CaNi2O4 (space group I41/a) was studied in r2SCAN (remark: other calculations of this phase find no net moment), where its total spin moment equals 1.99 μB per formula unit.
Within vdW-DF-C09, Co2Al3 (space group I4/mmm) (remark: other calculations of this phase find no net moment) is found to have a total spin moment of 0.66 μB per formula unit.
Within r2SCAN+rVV10, Mg8Hg3MoTe12 (space group P1) is found to have a total spin moment of 0.00 μB per formula unit.
KNbOI4 (space group C2) was studied in optB86b-vdW, where its total spin moment equals 0.00 μB per formula unit.
Within HSE06, Ag2HgGeS4 (space group I-42m) is found to have a total spin moment of 0.00 μB per formula unit.
Within PBEsol+SOC, cubic rubidium trichloromanganate is found to have a total spin moment of 0.00 μB per formula unit.
Within r2SCAN, TiAs2 (titanium diarsenide) (space group Pnma) is found to have a total spin moment of 0.00 μB per formula unit.
Within r2SCAN, TiV6Mn2 (space group C2/m) is found to have a total spin moment of 0.00 μB per formula unit.
Within r2SCAN+rVV10, Zn7CoTe8 (space group F-43m) is found to have a total spin moment of 0.00 μB per formula unit.
Nb3N2 (space group R-3c) was studied in PBEsol, where its total spin moment equals 0.00 μB per formula unit.
Li2C2 (dilithium acetylide) (space group Immm) was studied in r2SCAN+rVV10, where its total spin moment equals 0.00 μB per formula unit.
Pb2ScOsO6 (space group C2/m) was studied in HSE06, where its total spin moment equals 0.00 μB per formula unit.
CaLaTl2 (space group Fm-3m) was studied in r2SCAN, where its total spin moment equals 0.00 μB per formula unit.
Within r2SCAN, Fe9Co4 (space group I4/m) is found to have a total spin moment of 32.04 μB per formula unit.
Within PBE, LuCo4B (space group P6/mmm) is found to have a total spin moment of 3.83 μB per formula unit.
Within r2SCAN+D4, CdSb2S4 (space group C2/m) is found to have a total spin moment of 0.00 μB per formula unit.
anatase TiO2 (space group I41/amd) was studied in r2SCAN, where its total spin moment equals 0.00 μB per formula unit.
Ca2MnNi6 (space group Imm2) was studied in r2SCAN, where its total spin moment equals 6.71 μB per formula unit.
Within r2SCAN, Ca2NiO4 (space group Pbam) is found to have a total spin moment of 0.00 μB per formula unit.
Er5Pd2Te (space group I4/mcm) was studied in r2SCAN (remark: 4f moments left out), where its total spin moment equals 0.00 μB per formula unit.
Mn6PdPt3Ni4 (space group P1) was studied in r2SCAN (remark: not the ground state), where its total spin moment equals 28.33 μB per formula unit.
Within AM05, Ti3Cr3CN5 (space group P3m1) (remark: another spin order may be lower) is found to have a total spin moment of 6.43 μB per formula unit.
Ni2RhGe (space group P21) was studied in r2SCAN, where its total spin moment equals 0.00 μB per formula unit.
Ti3NbAl2 (space group P-3m1) was studied in r2SCAN (remark: the magnetic order is undecided), where its total spin moment equals 0.11 μB per formula unit.
BaAl2O4 (space group P63) was studied in r2SCAN, where its total spin moment equals 0.00 μB per formula unit.
Within r2SCAN, ErPt2Cu (space group P4/mmm) (remark: 4f moments left out) is found to have a total spin moment of 0.00 μB per formula unit.
Sr2MnTiO6 (space group Fm-3m) was studied in r2SCAN+U, where its total spin moment equals 0.00 μB per formula unit.
Cr2SiO4 (space group Fddd) was studied in r2SCANh, where its total spin moment equals 0.00 μB per formula unit.
ThMnCo4 (space group P-6m2) was studied in r2SCAN, where its total spin moment equals 9.01 μB per formula unit.
Within WC, ThCr2Si2-type LaCo2P2 (space group I4/mmm) (remark: other calculations of this phase find no net moment) is found to have a total spin moment of 1.06 μB per formula unit.
AgMg4ScS6 (space group Fddd) was studied in r2SCAN, where its total spin moment equals 0.00 μB per formula unit.
EuZrSe3 (space group Pnma) was studied in PBE+U (remark: other calculations of this phase find no net moment), where its total spin moment equals 7.0 μB per formula unit.